DFT results

* BaBiF6Rb [Cm, #8], element: F, temperature: 800, vacancies: 0: PET-MAD corrected by r²SCAN+U, by classical dynamics log₁₀ D*_F (800 K, perfect crystal, MD with DFT-corrected potential, value or upper limit) -5.04 cm²/s, logarithm of the fluorine ion conductivity (or its upper limit) in the pristine crystal at 800 K 0.07 log₁₀ of S/cm, Arrhenius activation energy of fluorine diffusivity in the pristine bulk crystal from MD simulations using a DFT-corrected machine-learning potential 0.26 eV